Calculated properties

NiZrI6 (space group R3) by r2SCAN+rVV10 (remark: the magnetic order is undecided) → maximum atomic magnetic moment μ_max 1.43 μB, volume magnetization μ0M 0.08 T, magnetic energy difference ΔE = E_other − EFM (lowest-energy other order) 0.0 meV per magnetic atom
Ce2Sc2Si2N (space group I4/mmm) by DFT-PBE → maximum atomic magnetic moment μ_max 0.84 μB, volume magnetization μ0M 0.22 T, unsigned degree of spin polarisation at EF 85 %, magnetic energy difference ΔE = E_other − EFM (lowest-energy other order) 3 meV per magnetic atom